Simulation summary

| formula | symmetry | system | method | result |
|---|---|---|---|---|
| trigonal TiCaTeO$_6$ | P-31c, no. 163 | temperature: 300 K | DFT-r2SCAN | lattice thermal conductivity κ$_L$ of an individual 100 nm crystallite along the a axis 5.8 W/mK; b-axis lattice thermal conductivity of a single 100 nm grain 5.8 W/mK; κ$_L$ ∥ c (within one 100 nm grain) 2.9 W/mK |
| 2-MnP$_4$ | P-1, no. 2 | - | DFT-r2SCAN | single-crystal elastic constant C11 344 GPa; single-crystal elastic constant C12 85.3 GPa; single-crystal elastic constant C13 38.2 GPa; single-crystal elastic constant C22 320 GPa; single-crystal elastic constant C23 33.6 GPa; single-crystal elastic constant C33 319 GPa |